Computed values

Formula	Space group	Method	Result
TiSn2O4	#135	r²SCAN	slope of ω(P) for the highest-energy phonon 5.1 cm-1/GPa; Grüneisen parameter of the highest-frequency mode 0.58; lowest mode Grüneisen constant from 50 cm-1 upwards -0.7; bulk modulus 73 GPa
alpha′-Ag3In	-	r²SCAN	slope of ω(P) for the highest-energy phonon 4.6 cm-1/GPa; Grüneisen parameter of the highest-frequency mode 2.80; lowest mode Grüneisen constant from 50 cm-1 upwards 2.8; bulk modulus 91 GPa
V3Al	#223	r²SCAN	slope of ω(P) for the highest-energy phonon 4.0 cm-1/GPa; Grüneisen parameter of the highest-frequency mode 1.45; lowest mode Grüneisen constant from 50 cm-1 upwards 0.76; bulk modulus 128 GPa
GeSi3	#115	r²SCAN	slope of ω(P) for the highest-energy phonon 6.1 cm-1/GPa; Grüneisen parameter of the highest-frequency mode 1.12; lowest mode Grüneisen constant from 50 cm-1 upwards -1.4; bulk modulus 91 GPa
Sr2Sc2(B2O5)(BO3)2	#2	r²SCAN	slope of ω(P) for the highest-energy phonon 5.9 cm-1/GPa; Grüneisen parameter of the highest-frequency mode 0.44; lowest mode Grüneisen constant from 50 cm-1 upwards -3.2; bulk modulus 102 GPa
La3MgBi5	#193	r²SCAN+rVV10	slope of ω(P) for the highest-energy phonon 7.4 cm-1/GPa; Grüneisen parameter of the highest-frequency mode 1.77; lowest mode Grüneisen constant from 50 cm-1 upwards 1.0; bulk modulus 56 GPa
Mg3CdTe4	#115	r²SCAN+rVV10	slope of ω(P) for the highest-energy phonon 7.5 cm-1/GPa; Grüneisen parameter of the highest-frequency mode 1.04; lowest mode Grüneisen constant from 50 cm-1 upwards -2.2; bulk modulus 40 GPa
MnN2Se2	#12	r²SCAN+rVV10	slope of ω(P) for the highest-energy phonon -4.6 cm-1/GPa; Grüneisen parameter of the highest-frequency mode -0.02; bulk modulus 12 GPa
RbMg(CO3)F	#189	r²SCAN	slope of ω(P) for the highest-energy phonon 6.0 cm-1/GPa; Grüneisen parameter of the highest-frequency mode 0.27; lowest mode Grüneisen constant from 50 cm-1 upwards -0.4; bulk modulus 69 GPa
SrMgZnF6	#163	r²SCAN	slope of ω(P) for the highest-energy phonon 7.1 cm-1/GPa; Grüneisen parameter of the highest-frequency mode 0.99; lowest mode Grüneisen constant from 50 cm-1 upwards -3.6; bulk modulus 73 GPa
La3CuSiS7	#173	r²SCAN	slope of ω(P) for the highest-energy phonon 4.8 cm-1/GPa; Grüneisen parameter of the highest-frequency mode 0.58; lowest mode Grüneisen constant from 50 cm-1 upwards 0.49; bulk modulus 66 GPa